Simulation summary

| Crystal | Symmetry | System | Theory | Result |
|---|---|---|---|---|
| MgZn2-type ZrRe<sub>2</sub> | - | - | r2SCAN | plasma energy (a) 4.1 eV; plasma energy (c) 4.4 eV |
| (110)-oriented Rb<sub>2</sub>OsF<sub>6</sub> surface | #225 | 12.2 Å thick | r2SCAN | surface electron affinity 4.26 eV |
| (010)-oriented LiMo<sub>3</sub>O<sub>4</sub>(PO<sub>4</sub>)<sub>3</sub> surface | #2 | top layer 2 O (out of 3 O), then O, O (out of 3 O) and 2 P, from the bulk band edges | HSE06 | surface electron affinity 7.10 eV |
| IrTa(PO4)3 | P1 | - | r2SCAN | effective density of valence states at 300 K 2.9e+20 per cm³; distance to the next valence band of its spin 0.04 eV; distance to the valence top of the other spin 0.23 eV |
| Ba<sub>3</sub>Zn<sub>5</sub> | #12 | - | r2SCAN | mean Bader basin volume (Ba) 31.5 Å³; mean Bader basin volume (Zn) 26.7 Å³ |
| CaPd<sub>4</sub>ZnSn<sub>2</sub> | #166 | - | r2SCAN | mean Bader basin volume (Ca) 13.4 Å³; mean Bader basin volume (Pd) 20.3 Å³; mean Bader basin volume (Zn) 11.6 Å³; mean Bader basin volume (Sn) 20.2 Å³ |
| TbAu2In | Fm-3m | - | r2SCAN | unscreened plasma energy of free electrons 6.35 eV; lowest plasmon 12.36 eV; plasmonic quality −ε1/ε2 at 633 nm 1.6; sunlight absorbed by an opaque piece 28 %; daylight through a 10 nm film 37 %; mean interband ε2 from 800 to 2500 nm 41 |
| Rb<sub>2</sub>YGaBr<sub>6</sub> | #148 | - | PET-OMAD-S (machine-learned potential) | lowest optical phonon at the zone centre (negative if imaginary) 12.90 cm⁻¹ |